1. CoTa2ScB4 (space group Immm): DFT-r2SCAN magnetization M 0.02 μB/atom
2. Zn2MnAs2 (space group I-42m): r²SCAN+rVV10 magnetization M 0.00 μB/atom
3. SrHF (space group P4/nmm): DFT-r2SCAN magnetization M 0.00 μB/atom
4. MgFeMo2O8 (space group C2/c): r²SCAN+U magnetization M 0.00 μB/atom